Computed values

Task: estimate the PBEsol result for Ag5Pt in P-6m2, No. 187.
Answer: volume of the conventional unit cell (Z = 1) 97.56 Å³ and volume per atom 16.26 Å³

Q: What does PET-OMat-S (machine-learned potential) give for Ba3P2O2Se6 in P-3m1?
A: The volume of the unit cell (13 atoms) is 376.4 Å³.

Task: estimate the OFR2 result for Ge2IrNi2Si in P4mm, No. 99.
Answer: volume of the unit cell 81.48 Å³ and number of atoms in the cell 6

Q: What does LDA give for D022 VNi3 in I4/mmm?
A: The unit cell volume is 83.42 Å³ and the number of atoms in the cell is 8.

Task: estimate the PET-OMAD-S (machine-learned potential) result for C2NbTa in R3m, No. 160.
Answer: volume of the conventional unit cell (hexagonal axes) 134.1 Å³ and number of formula units Z 3

Q: What does r²SCAN+SOC give for Rb2SiF2Cl4 in C2/m?
A: The conventional cell volume is 450.5 Å³ and the number of atoms in the cell is 18.

Task: estimate the HSE06+D3 result for Ga2TeSe2 in Pmmn.
Answer: volume of the unit cell (10 atoms) 261.0 Å³ and volume per atom 26.10 Å³

Task: estimate the PET-OMat-S (machine-learned potential) result for Hg3S2Se in P3m1, No. 156.
Answer: volume of the conventional unit cell 169.4 Å³ and number of atoms in the cell 6

Q: What does PBEsol give for Cd2Hg2S7SeZn4 in Pm, No. 6?
A: The unit-cell volume is 359.5 Å³, the number of formula units Z is 1 and the volume per atom is 22.47 Å³.

Q: What does mBEEF give for MgS2TeZn2 in P3m1, No. 156?
A: The unit-cell volume (Z = 1) is 143.0 Å³ and the volume per atom is 23.84 Å³.

Q: What does optB88-vdW give for AgBS2 in Pmc2_1, No. 26?
A: The cell volume V (Z = 2) is 158.6 Å³.

Q: What does PBE+D3(BJ) give for In2SeS in P-6m2?
A: The volume of the unit cell (8 atoms) is 223.3 Å³.

Q: What does r2SCAN give for Cd2NbPd9 in P4/mmm, No. 123?
A: The cell volume is 188.5 Å³ and the number of formula units Z is 1.

Task: estimate the SevenNet-l3i5 (machine-learned potential) result for Ca2O6SnTi in Amm2, No. 38.
Answer: unit-cell volume 259.0 Å³ and number of atoms in the cell 20

Q: What does PBEsol give for ordered In0.5GaAl0.5O3 in Cm, No. 8?
A: The unit cell volume (20 atoms) is 222.0 Å³ and the volume per atom is 11.10 Å³.

Task: estimate the r2SCAN result for Cs2Ta4O11 in R-3m.
Answer: volume of the unit cell (hexagonal axes) 1031 Å³ and number of formula units Z 3

Q: What does r2SCAN give for NbSe8Sn2Ti in C2/m, No. 12?
A: The unit cell volume is 621.3 Å³ and the number of formula units Z is 2.

Task: estimate the PBEsol result for ScTiRe4 in F-43m.
Answer: unit cell volume 393.4 Å³ and number of atoms in the cell 24

Task: estimate the PET-OMat-S (machine-learned potential) result for PdAu6Sn in I4/mmm.
Answer: unit-cell volume 290.5 Å³ and number of formula units Z 2

Task: estimate the PET-OMAD-S (machine-learned potential) result for CuRhZn4 in C2/m, No. 12.
Answer: volume of the unit cell (Z = 2) 156.1 Å³

Q: What does r²SCAN+rVV10 give for Pb2SSe3Sn2 in I4/mmm, No. 139?
A: The volume of the unit cell is 437.7 Å³ and the number of formula units Z is 2.

Q: What does r²SCAN+U give for Co2MgO3 in P-3m1, No. 164?
A: The unit cell volume is 57.54 Å³, the number of atoms in the cell is 6 and the volume per atom is 9.590 Å³.

Q: What does r²SCAN+U give for F5FeGa in C2/m, No. 12?
A: The volume of the unit cell (Z = 2) is 175.4 Å³ and the volume per atom is 12.53 Å³.

Q: What does r2SCAN give for NiAs-type IrSn in P63/mmc?
A: The cell volume is 77.64 Å³, the number of atoms in the cell is 4 and the volume per atom is 19.41 Å³.

Task: estimate the MACE-MPA-0 (machine-learned potential) result for NbS7SeSn3 in R3m, No. 160.
Answer: volume of the conventional unit cell (hexagonal axes) 866.1 Å³ and number of atoms in the cell 36

Task: estimate the PET-OMAD-S (machine-learned potential) result for Al2IrRh in Fm-3m, No. 225.
Answer: conventional cell volume 211.9 Å³, number of formula units Z 4 and volume per atom 13.24 Å³

Task: estimate the r2SCAN result for RhScY3 in C2/m, No. 12.
Answer: cell volume 566.2 Å³ and number of formula units Z 4

Task: estimate the r2SCAN result for Nb2PtSi2 in Immm, No. 71.
Answer: unit cell volume 152.8 Å³ and number of formula units Z 2

Task: estimate the PBE+D3(BJ) result for hexagonal GaTe in P6_3/mmc, No. 194.
Answer: conventional cell volume (Z = 4) 239.4 Å³

Q: What does PBEsol give for AuHLaP in P3m1, No. 156?
A: The cell volume V is 68.23 Å³ and the number of formula units Z is 1.

Q: What does PBEsol give for Al2AsGa3N3Sb in Cm, No. 8?
A: The cell volume V (20 atoms) is 309.1 Å³.

Task: estimate the r2SCAN result for LiNi2Sn in Fm-3m, No. 225.
Answer: conventional cell volume (16 atoms) 209.8 Å³ and volume per atom 13.11 Å³